Sr9Bi3N2 [No. 164] by r2SCAN+rVV10 => elastic stiffness constant C11 74.7 GPa, elastic stiffness constant C12 19.6 GPa, elastic stiffness constant C13 15.4 GPa, elastic stiffness constant C33 77.4 GPa, elastic stiffness constant C44 22.5 GPa, elastic stiffness constant C14 -6.0 GPa
Nd2AlGe6 [No. 12] by r2SCAN => elastic stiffness constant C44 55.2 GPa, elastic stiffness constant C55 49.6 GPa, elastic stiffness constant C66 50.4 GPa, elastic stiffness constant C15 3.3 GPa, elastic stiffness constant C25 -1.4 GPa, elastic stiffness constant C35 -0.8 GPa
Zr6FeRu5 [Immm] by r2SCAN => elastic stiffness constant C44 62.8 GPa, elastic stiffness constant C55 111 GPa, elastic stiffness constant C66 63.0 GPa
LaFeAl [C2/m] by r2SCAN => elastic stiffness constant C11 92.8 GPa, elastic stiffness constant C12 54.3 GPa, elastic stiffness constant C13 22.0 GPa, elastic stiffness constant C22 122 GPa, elastic stiffness constant C23 39.8 GPa, elastic stiffness constant C33 83.1 GPa